Calculated properties

Compound	Space group	Theory	Result
Ag₃Ga	Imm2	r2SCAN	real part of the dielectric constant at a wavelength of 633 nm -19; dielectric loss factor ε″ at 633 nm wavelength 17
Ac₂CdBr₈	C2/m	r²SCAN+rVV10	exfoliation energy (E_exf) 11.3 meV Å⁻²; energy cost per atom of exfoliating a layer 57 meV atom⁻¹; exfoliation energy for a more favorable stacking order 12.5 meV Å⁻²